DFT results

According to DFT (r2SCAN), ScZr2Ti (Pmmn) has a principal component of the electric field gradient at the scandium site of -2.34 ×10²¹ V/m², an electric field gradient asymmetry η at the scandium nucleus of 0.49, a magnitude of the Sc quadrupole coupling constant of 12.5 MHz, a position of the highest-frequency peak in the scandium NQR spectrum of 2.60 MHz, a principal component of the electric field gradient at the titanium site of -1.48 ×10²¹ V/m² and an electric field gradient asymmetry η at the titanium nucleus of 0.03.

At the r2SCAN with HSE06 band edges level, a carbon substitutional on oxygen (CO) in orthorhombic Tm$_3$B$_5$O$_{12}$ (No. 53) (Wyckoff site 4g, x = 0.25, y = 0.34, z = 0.25) (remark: further charges may be stable; 4f levels left out) shows an ε(+4/+2) − E$_v$ of 1.74 eV, an E$_c$ − ε(+4/+2) of 5.43 eV, an ε(+2/+1) − E$_v$ of 2.06 eV, an E$_c$ − ε(+2/+1) of 5.11 eV, an ε(+1/0) − E$_v$ of 2.64 eV and an E$_c$ − ε(+1/0) of 4.53 eV.

At the r2SCAN+rVV10 level, Pm-3m LuPd(100) on I41/amd TiO2(112) shows a smallest cross-interface atomic separation of 2.11 Å and an interface dipole potential of -1.75 eV.

According to DFT (r2SCAN), tetragonal Ta$_3$MoFe$_2$ (No. 123) has a plasma energy ħω_p of 3.52 eV, an rms band velocity at the Fermi level of 3.41 ×10⁵ m/s, a product of resistivity and mean free path of 15.1 ×10⁻¹⁶ Ω m², a lowest plasma frequency ω$_p$ of 2.40 eV, a maximum Drude plasma frequency of 3.97 eV and a ρλ along the most favorable axis of 11.6 ×10⁻¹⁶ Ω m².

According to DFT (LDA), rhombohedral Sn$_6$CSi$_3$ (No. 160) has a D(E) averaged from about 0.2 eV below to about 0.2 eV above E$_F$ of 0.324 states/eV per atom.

At the DFT (r2SCAN) level, V6AlSb (Amm2) shows a mean V Bader volume of 13.0 Å^3, a mean Al Bader volume of 14.8 Å^3 and a mean Sb Bader volume of 23.0 Å^3.

At the PET-OMAD-S (machine-learned potential) level, Cu3Ga3SiSe8 (P-4) shows a heat of formation of -0.4 eV/atom.

At the hybrid DFT (HSE06) level, an interstitial fluorine atom paired with a zirconium substitutional on silicon (F$_{i}$–Zr$_{Si}$) in α-quartz silicon(IV) oxide (remark: Zr_Si–F_i(+1) can rearrange into a lower defect; Zr_Si–F_i can rearrange into a lower defect; the host may rearrange around Zr_Si–F_i(+1); F_i(+1) can rearrange into a lower defect; F_i can rearrange into a lower defect) shows an association energy (E$_F$ at the VBM, energy released on pairing) of 0.82 eV.

According to hybrid DFT (HSE06), orthorhombic Sr$_2$CuUS$_5$ (No. 36) has a calculated min. direct gap of 1.16 eV.

According to DFT (r2SCAN), tetragonal BaLaSbTe (No. 123) has an average volume per atom of 39 A^3/atom.

According to DFT (r2SCAN), orthorhombic ZrGaAl$_6$ (No. 65) has a density of states at the Fermi energy of 0.37 per eV per atom.

At the DFT (r2SCAN) level, rhombohedral MgPt$_6$Al$_8$ (No. 148) shows a Pt 5d PDOS at E$_F$ (states/eV/Pt atom) of 0.11 and an Al 3p PDOS at E$_F$ (states/eV/Al atom) of 0.20.

At the DFT (r2SCAN) level, tetragonal TiPd$_4$Zn$_5$ (No. 123) shows a net spin moment of 0.0 μB per atom.

According to HSE12s, cubic MgRhZnGa (No. 216) has a minimum optical phonon frequency ω$_{min}$ at the Γ point (imaginary modes negative) of 94.63 cm-1.

At the DFT (r2SCAN) level, recoil-free γ-ray resonance absorption by tin-119 in hexagonal Mg$_4$Rh$_2$SnGe (No. 187) shows an isomer shift at Sn nuclei (CaSnO$_3$ or SnO$_2$ standard) of 1.70 mm/s, a nuclear quadrupole splitting of Sn of -2.37 mm/s, a principal component of the electric field gradient at the tin site of 28.6 ×10²¹ V/m² and an electric field gradient asymmetry η at the tin nucleus of 0.00.

According to DFT (r2SCAN), CuAu-ordered Ga$_{0.5}$Al$_{0.5}$As(210) has a γ$_{surf}$ of 1.0 J m-2.